DFT results

[r2SCAN+U and HSE06] Sn2MnSr2O8 (C2/m): frequency of the strongest IR mode = 441 cm-1, band strength A of the most intense IR absorption = 2561 km/mol, sum of infrared (IR) band intensities = 8729 km/mol, wavenumber of the highest-lying longitudinal polar phonon = 671 cm-1
[HSE06+SOC] wurtzite BeO (P6_3mc), electron carriers: Seebeck coefficient α for a doping density of 1e+18/cm³ at 900 K = -568 μV/K, Seebeck coefficient α for a doping density of 1e+19/cm³ at 900 K = -371 μV/K, Seebeck coefficient α for a doping density of 1e+20/cm³ at 900 K = -184 μV/K
[r²SCAN] Ni4MoV (C2/m): bulk elastic modulus = 246 GPa
[r²SCAN] AlGe (Pnnm): calculated bandgap energy = 0.21 eV
[r²SCAN] Al5AgSc6 (Cmmm): average Bader volume of Sc = 12.6 Å^3, average Bader volume of Ag = 26.0 Å^3, average Bader volume of Al = 26.5 Å^3
[HSE] amorphous Zr2Al2O7, Si on Al's site (remark: this method failed its lab check; a learned potential made the glass; the carrier often lies away from the defect): site-to-site spread (1σ) of the (+1/0) transition level above the valence band maximum = 0.16 eV, site-to-site spread (1σ) of the (0/-1) transition level above the valence band maximum = 0.35 eV, site-to-site spread (1σ) of the (+1/-1) transition level above the valence band maximum = 0.19 eV
[LDA] MoNb2Ta5C8 (C2/m), point defect Sc(Ta) (site 1 of 4), 1 in every 10 substituted: mean density of states in a window of roughly ±0.4 eV centred on E_F = 0.332 states/eV per atom
[PET-OMAD-S (machine-learned potential)] BiCs2Rb (Fm-3m) (remark: without LO-TO splitting): highest optical phonon frequency at Γ = 66 cm-1
[r2SCAN+rVV10] Tl3Y2USe6 (C2/m): effective mass of holes in the b direction = 31 m_e, effective hole mass along a direction 5° from the a axis = 32 m_e
[r2SCAN shifted to the HSE06 gap+SOC] Au3K3Sb2 (R-3m): RI at 589 nm (polarization ⊥ c) = 4.31, refractive index for 589 nm light polarised parallel to the c-axis = 5.02
[r²SCAN] PdZr3Sb7 (Pnma): per-atom electron population of the occupied Zr(4d) states = 3.2, mean energy of the filled zirconium 4d states measured from the Fermi level = -2.30 eV, per-atom electron population of the occupied Pd(4d) states = 9.3, mean energy of the filled palladium 4d states measured from the Fermi level = -3.81 eV, per-atom electron population of the occupied Sb(5s) states = 1.6, mean energy of the filled antimony 5s states measured from the Fermi level = -9.53 eV
[r²SCAN] Sm2Ta2O7Cl2 (C2/m), at 600 K: median group velocity v_g of the heat carriers in the most thermally resistive direction = 1.9 km s⁻¹, median relaxation time τ of the heat carriers in the most thermally resistive direction = 7.2 ps
[r2SCAN+U] PuLi2NaCl6 (R3): convex hull distance ΔE_hull = 28 meV/atom, theoretical density = 3.46 g/cm³
[r²SCAN] PdPt9Sn2 (P4/mmm): lightness in the CIE L*a*b* color space = 83, colour parameter a* = -1, CIELAB b* (+ yellow, − blue) = 5, colour coordinate C* (CIELAB) = 5
[r2SCAN+rVV10 shifted to the HSE06 gap] C18H15N3O (P21): RI at 589 nm (vibration direction 45° from a) = 1.68, refractive index n along [010] at λ = 589 nm = 1.85, refractive index (589 nm, 31° from c) = 2.23
[PET-OMAD-S (machine-learned potential)] VMo3Hf2C6 (P3m1): bulk elastic modulus = 278 GPa
[r²SCAN] ordered Ga0.25Al0.75N (Pmn2_1), neutral point defect V(N), 4b lattice site, (x, y, z) = (0.24, 0.66, 0.38), N-rich chemical potential limit: E_f (unrelaxed) = 5.95 eV, total magnetic moment change ΔM = 1 μ_B
[r2SCAN with HSE06 band edges] HgCu2GeSe2S2 (C2), point defect V(Se), under the most favorable growth conditions for the defect: formation energy in the 0 charge state with the Fermi level at the valence band maximum = 1.32 eV, formation energy in the -2 charge state with the Fermi level at the valence band maximum = 2.78 eV
[r2SCAN+rVV10] KUH2Cl8 (P-1): net magnetic moment μ = 0.08 Bohr magnetons per atom
[r²SCAN] Al2Ir2NiFeZr2 (P-4m2): N_4d(E_F) of Zr in states/(eV·Zr atom) = 0.29, N_3d(E_F) of Fe in states/(eV·Fe atom) = 0.68, N_3d(E_F) of Ni in states/(eV·Ni atom) = 0.66, N_5d(E_F) of Ir in states/(eV·Ir atom) = 0.30, N_3p(E_F) of Al in states/(eV·Al atom) = 0.22
[HSE06 with spin-orbit coupling where it matters, at 300 K] ordered Mg0.5Zn0.5S (I-42d): electron density-of-states effective mass (HSE06) = 0.24 m_e
[HSE] TiPb2CsCl8 (P-1): max abs(m) in Ti atomic spheres = 0.82 μ_B
[MACE-MPA-0 (machine-learned potential)] In2Ga2BAs5 (R3m), -4.5% biaxial strain in the (0001) plane: mean atomic volume = 22.8 Å^3/atom
[HSE06+SOC] Sc5YN6 (C2/m): electrical conductivity per relaxation time σ/τ of the undoped material in its most conductive direction at 600 K = 0.00089 ×10¹⁸ per Ω m s, electrical conductivity per relaxation time σ/τ of the undoped material in its most conductive direction at 900 K = 0.036 ×10¹⁸ per Ω m s, undoped σ/τ along the second-best conducting axis at 600 K = 0.00089 ×10¹⁸ per Ω m s, undoped σ/τ along the second-best conducting axis at 900 K = 0.036 ×10¹⁸ per Ω m s, undoped electrical conductivity over relaxation time along the third principal axis at 600 K = 0.00088 ×10¹⁸ per Ω m s, undoped electrical conductivity over relaxation time along the third principal axis at 900 K = 0.036 ×10¹⁸ per Ω m s